DD-RSH-CAM predicts that a lithium atom occupying a zinc lattice site in Ba2ZnBi2 in Ibam has a transition level above valence band (0/-1) of 0.01 eV and a transition level below conduction band (0/-1) of 0.57 eV.
When BeSe (F-43m) is measured, the density is 4.315 g/cm³ (sphalerite) and the cohesive energy is 725 kJ/mol, or 3.76 eV per atom (heats of formation). r2SCAN gives zinc-blende beryllium selenide a density of 4.25 g/cm³ and a cohesive energy of 4.10 eV/atom.
r2SCAN predicts that MgAl5 in P-6m2 has an electrons per atom (filled shells, Al 3p) of 2.1 and a band centre from the Fermi level (filled shells, Al 3p) of -4.29 eV.
r2SCAN with HSE06 band edges predicts that Mg on Be's site in MgBeS2 in I-42d (in the growth that favours it most) has a formation energy with Fermi level at valence band top (charge +2) of 1.10 eV, a formation energy with Fermi level at valence band top (charge +1) of 0.24 eV and a formation energy with Fermi level at valence band top (charge 0) of 0.27 eV.
r2SCAN predicts that Sc4AuSiN in Cmcm has a volume of 18.3 Å³/atom.
HSE06 gives LiYbO2 in R-3m an electron effective mass of 0.76 m_e.
r2SCAN gives a (11-20)-oriented zinc germanium nitride surface in R3m (6.4 Å film) a surface ionization energy of 5.72 eV.
r2SCAN predicts that Ca2Co17 in R-3m has a states at the Fermi level of 0.71 per eV per atom.
r2SCAN predicts that Ba2AgTaO5 in I4/mmm has a density of 7.16 g/cm³, an energy above competing phases of 219 meV/atom and a cohesive energy of 5.75 eV/atom.
r2SCAN gives SrZnP in Pnma a reflectance (450 nm) of 36 %, a reflectance (550 nm) of 27 %, a reflectance (633 nm) of 24 % and a reflectance (650 nm) of 24 %.
r2SCAN gives copper(II) hexafluorotitanate in P-1 a bulk modulus of 24 GPa.
r2SCAN+rVV10 shifted to the HSE06 gap gives CsTl4Cl5 in Immm a refractive index at 589 nm (along a) of 2.05, a refractive index at 589 nm (along b) of 2.04 and a refractive index at 589 nm (along c) of 2.04.
r2SCAN+rVV10 predicts that Mg2HgN2 in C2/m has a volume of 14.7 Å³/atom.
HSE06 gives Ba2HfTe2Se2 in Pbam a calculated least direct gap of 1.44 eV.
r2SCAN shifted to the HSE06 gap gives KNaMg2P2 in P4mm a calculated onset above band gap of 0.04 eV, an onset of direct absorption at 10 per μm of 3.33 eV, a direct absorption at 589 nm of 0.00 per μm and an efficiency of an ideal solar cell 0.5 μm thick by direct absorption of 17.1 %.
r2SCAN predicts that a (001)-oriented TbPd2Si2 surface in I4/mmm (Tb termination above Si and, on the other side, Si termination above 2 Pd) has a mean surface energy of 1.79 J/m² and a mean tensile surface stress averaged over directions of 0.2 N/m.
r2SCAN+rVV10 gives a tetragonal CoPt(100)/orthorhombic Ag2O3(110) junction a shortest distance across of 1.72 Å and an interface dipole of -2.16 eV.
r2SCAN predicts that MgInF6 in Fm-3m has an interband ε2 (0.5 eV) of 1.3, an interband ε2 (0.75 eV) of 0.85, an interband ε2 (1 eV) of 1.1, an interband ε2 (1.25 eV) of 0.61, an interband ε2 (1.5 eV) of 0.15 and an interband ε2 (2 eV) of 0.00.
r2SCAN+rVV10 gives C10H12FeN6O2PdS4 in P-1 (remark: without LO-TO splitting) a highest zone-center phonon of 3184 cm-1.
r2SCAN gives Sc2MgNb in Cmmm a width of hyperbolic range of 0.00 eV and a mean interband ε2 from 800 to 2500 nm of 39.
r2SCAN with spin–orbit coupling predicts that holes in CaSn2Se3 in Immm (remark: The undoped crystal's own electrons and holes change the coefficient by 10 μV/K or more up to 10¹⁹ per cm³ at 900 K, and the second set's often at heavier doping and lower temperature too. Those values hang on the gap, and on giving electrons and holes the same relaxation time. r2SCAN usually makes a gap too narrow. HSE06 gives these bands a gap of 0.72 eV) has a Seebeck coefficient at 900 K (doping 1e+18 per cm³) of 167 μV/K, a Seebeck coefficient at 900 K (doping 1e+19 per cm³) of 317 μV/K, a Seebeck coefficient at 900 K (doping 1e+20 per cm³) of 183 μV/K and a Seebeck coefficient at 900 K (doping 1e+21 per cm³) of 100 μV/K.
r2SCAN gives C14 Laves phase CaCd2 a states at the Fermi level per eV per atom of its element (Ca 3d) of 0.51 and a states at the Fermi level per eV per atom of its element (Cd 4d) of 0.006.
r2SCAN+rVV10 gives a cubic HfRu(110)/cubic MgAl2O4(110) junction a shortest distance across of 2.09 Å and an interface dipole of 1.08 eV.
PBEsol gives Ca3YO4 in I4/mmm a magnetic moment of 0.00 μB/atom.